DFT results

When monoclinic FeO8S2 (space group No. 12) is calculated with r²SCAN+rVV10, the cohesion energy is 4.40 eV per atom and the ρ_calc is 3.21 g/cc.
We ran r²SCAN+rVV10 on rhombohedral PaRb3S8U3 (space group No. 166) and found that its cohesion energy is 5.25 eV per atom, its ρ_calc is 5.38 g/cc and its formation energy E_f calculated with spin–orbit coupling (SOC) is -1.761 eV per atom.
When SnP7 (space group P21/c) is calculated with r²SCAN, the cohesion energy is 3.37 eV per atom, the ρ_calc is 3.14 g/cc and the formation energy E_f calculated with spin–orbit coupling (SOC) is 0.001 eV per atom.
We ran r²SCAN on monoclinic Mn2Na3NpSe6 (space group No. 12) and found that its cohesion energy is 3.72 eV per atom, its ρ_calc is 5.27 g/cc and its formation energy E_f calculated with spin–orbit coupling (SOC) is -1.278 eV per atom.